Computed values

[PBEsol] (010) O2Zr surface (space group C2/m), t_film = 7.4 Å: surface ionization energy = 6.24 eV
[r2SCAN] (120) BC2P surface (space group Pna21): surface ionization energy = 5.61 eV
[r2SCAN] (105) Ba2CoCu2O2S2 surface (space group I4/mmm), half a layer of O termination above Cu, from the bulk band edges: surface ionization energy = 3.58 eV
[HSE06] (100) AlIn2Sb3 surface (space group I-4m2), AlIn2Sb3 termination above AlIn2Sb3, from the bulk band edges: surface ionization energy = 4.92 eV